## Ni2PTe2 (P63/mmc)
r2SCAN+rVV10 results
width of the hyperbolic region: 0.64 eV
average interband ε₂ between 800 and 2500 nm: 23

## Sc8N5 (R-3m)
r2SCAN results
width of the hyperbolic region: 0.08 eV
average interband ε₂ between 800 and 2500 nm: 19

## Mg₂Zr₃Rh₃ (P6₃/mcm, hexagonal)
r2SCAN results
width of the hyperbolic region: 0.00 eV
average interband ε₂ between 800 and 2500 nm: 44

## CaNi₃PtB (P6/mmm, hexagonal)
r2SCAN results
width of the hyperbolic region: 0.00 eV
average interband ε₂ between 800 and 2500 nm: 39